DFT results

## ZrO<sub>2</sub>(210) [Pca2<sub>1</sub>] covered by AlTi<sub>4</sub>N<sub>3</sub>(0001) [P6<sub>3</sub>/mmc]
r2SCAN+rVV10 results
remark: this method failed a lab check: work of separation
ideal work of separation (W<sub>sep</sub>): 2.17 J/m^2

## Si<sub>3</sub>Ge(210) [P-4m2] [diamond structure (310)] covered by Pb<sub>2</sub>ZrTiO<sub>6</sub>(100) [I4mm] [perovskite (110)]
r2SCAN+rVV10 results
ideal work of separation (W<sub>sep</sub>): 1.95 J/m^2
smallest cross-interface atomic separation: 1.68 angstrom

## BiOF(001) [P4/nmm] covered by CdZnTe<sub>2</sub>(100) [P-4m2] [zincblende (110)]
r2SCAN+rVV10 results
ideal work of separation (W<sub>sep</sub>): 0.32 J/m^2
smallest cross-interface atomic separation: 2.39 angstrom
interface dipole barrier: 0.59 eV

## Rh(111) on MoSi2(001) (molybdenum disilicide structure)
r2SCAN+rVV10 results
remark: this method failed its lab check
separation work: 5.07 J/m^2
work of adhesion (capped at twice the metal surface energy): 5.07 J/m^2
contact angle θ: 26 degrees

## CdZnTe<sub>2</sub>(112) [P-4m2] [zincblende (110)] covered by TiN(100) [Fm-3m]
r2SCAN+rVV10 results
remark: this method failed a lab check: work of separation
ideal work of separation (W<sub>sep</sub>): 0.543 J/m^2

## LaCuOS(001) [P4/nmm] covered by Cu<sub>2</sub>ZnGeSe<sub>4</sub>(001) [I-42m]
r2SCAN+rVV10 results
ideal work of separation (W<sub>sep</sub>): 1.41 J/m^2
smallest cross-interface atomic separation: 2.22 angstrom
interface dipole barrier: 0.23 eV

## LaCu<sub>2</sub>(0001) [P6/mmm] covered by Mo(111) [Im-3m]
r2SCAN+rVV10 results
ideal work of separation (W<sub>sep</sub>): 4.32 J/m^2
smallest cross-interface atomic separation: 2.47 angstrom
contact potential V<sub>c</sub>: -0.31 eV

## Ca<sub>2</sub>Ge(011) [Pnma] covered by CoSi(110) [P2<sub>1</sub>3]
r2SCAN+rVV10 results
remark: this method failed a lab check: work of separation
ideal work of separation (W<sub>sep</sub>): 2.06 J/m^2